Simulation summary

Within r2SCAN with HSE06 band edges, F$_\text{S}$ in Cu$_2$AlBS$_4$ (I-4) (under the most favorable growth conditions for the defect) is found to have a formation energy in the +1 charge state with the Fermi level at the valence band maximum of 0.70 eV, a formation energy in the -1 charge state with the Fermi level at the valence band maximum of 4.91 eV, a formation energy in the -2 charge state with the Fermi level at the valence band maximum of 8.19 eV and a formation energy in the -3 charge state with the Fermi level at the valence band maximum of 11.40 eV. C$_{40}$H$_{24}$S$_2$ (P-1) (external pressure of 2 GPa) was studied in rVV10 (remark: doubtful), where its reciprocal of the direction-averaged inverse hole effective mass equals 0.678 m_e. tin(II) sulfate (SnSO$_4$) (Pnma) was studied in r2SCAN+rVV10, where its F$_{vib}$ including zero-point energy at 50 K equals 84 meV per atom, its F$_{vib}$ including zero-point energy at 100 K equals 81 meV per atom, its F$_{vib}$ including zero-point energy at 200 K equals 68 meV per atom, its F$_{vib}$ including zero-point energy at 298 K equals 49 meV per atom, its F$_{vib}$ including zero-point energy at 600 K equals -44 meV per atom and its F$_{vib}$ including zero-point energy at 1000 K equals -218 meV per atom. Electrons in rock-salt erbium monoantimonide was studied in HSE06 hybrid DFT, where its peak relaxation-time-normalized power factor at 300 K equals 1.0 ×10¹⁰ W/(m K² s), its peak relaxation-time-normalized power factor at 600 K equals 4.0 ×10¹⁰ W/(m K² s) and its peak relaxation-time-normalized power factor at 900 K equals 8.9 ×10¹⁰ W/(m K² s). Within r2SCAN meta-GGA, Y$_3$MgSc$_3$Se$_8$ (R-3m) is found to have a cell volume per atom of 23.3 Å3/atom. VRuRh2 (P4/mmm) was studied in r2SCAN meta-GGA, where its CIELAB lightness L* equals 89, its CIE 1976 a* coordinate equals -2, its colour coordinate b* equals -1 and its CIE 1976 a,b chroma equals 2. Within r2SCAN meta-GGA, CuCd$_3$Zn$_{12}$Se$_{16}$ (I-43m) is found to have a theoretical density of 5.38 g/cm3, an E$_{hull}$ (compound itself excluded from the hull) of 28 meV per atom, an atomization energy per atom of 2.80 eV/atom and a density of states at the Fermi energy of 0.28 per eV per atom. When CsSnCl3 (P21/c) is measured, the density is 3.46 g/cm³ (monoclinic, single crystal, X-ray density). Within r2SCAN+rVV10, monoclinic cesium trichlorostannate is found to have an energy above the ground-state hull of 0.0 meV per atom, an atomization energy per atom of 3.36 eV/atom, a theoretical density of 3.59 g/cm3 and a ΔE$_f$ with SOC of -1.719 eV/atom.